[MACE-MPA-0 (machine-learned potential)] NiFe₇ in P2/m: unit cell volume (8 atoms) = 94.73 Å³, volume per atom = 11.84 Å³
[PBEsol] Sn₃HfO₆ in P4/mmm: unit cell volume (Z = 1) = 136.1 Å³
[r²SCAN+rVV10] ordered SnTe₀.₅Se₁.₅ in Pm: cell volume V = 167.8 Å³, number of atoms in the cell = 6
[r²SCAN+D3(BJ)] TaZrTiS₆ in P3m1: cell volume V = 182.7 Å³, number of formula units Z = 1, volume per atom = 20.31 Å³
[r2SCAN] SnHfTe₃ in Pnma: unit cell volume = 690.6 Å³, number of atoms in the cell = 20, volume per atom = 34.53 Å³
[r2SCAN] KCa₆O₈ in P2₁/m: unit cell volume (Z = 4) = 911.4 Å³
[PET-MAD-S 1.6+D3(BJ) (machine-learned potential)] CsRbAgCl7 in I-4m2: unit-cell volume = 600.6 Å³, number of atoms in the cell = 20
[HSE06] NiYb₂BaO₅ in Immm: volume of the conventional unit cell (18 atoms) = 238.5 Å³
[LDA] ordered Sn₀.₅Ge₀.₅Se₀.₅Te₀.₅ in P2₁/m: unit cell volume = 211.4 Å³, number of atoms in the cell = 8
[r²SCAN+U] cobalt(III) phosphate (CoPO₄) in P2₁/c: conventional cell volume = 331.4 Å³, number of atoms in the cell = 24
[r2SCAN] PtTi in P4/nmm: cell volume = 64.73 Å³, number of formula units Z = 2, volume per atom = 16.18 Å³
[r²SCAN+rVV10] NaRu2As2 in I4/mmm: cell volume (Z = 2) = 176.3 Å³, volume per atom = 17.63 Å³